Calculated properties

Task: estimate the r2SCAN result for Mg2Ni3Zn (space group R-3m).
Answer: permittivity at 633 nm (ε1) -13 and permittivity at 633 nm (ε2) 15

Task: estimate the r2SCAN result for Hf2Zn (space group I4/mcm).
Answer: permittivity at 633 nm (ε1) -1.9 and permittivity at 633 nm (ε2) 22

Task: estimate the r2SCAN result for ScMo2 (space group P63/mmc).
Answer: permittivity at 633 nm (ε1) -12 and permittivity at 633 nm (ε2) 26

Task: estimate the r2SCAN result for InSn3 (space group P21/m).
Answer: permittivity at 633 nm (ε1) -34 and permittivity at 633 nm (ε2) 28